Simulation summary

At the PET-OMat-S (machine-learned potential) level, B2 ErZn (space group Pm-3m) shows a volume of the unit cell (2 atoms) of 44.19 Å³ and a volume per atom of 22.10 Å³. According to r²SCAN, LiNi2RhO6 (space group Cm) has a unit cell volume (20 atoms) of 182.4 Å³ and a volume per atom of 9.120 Å³.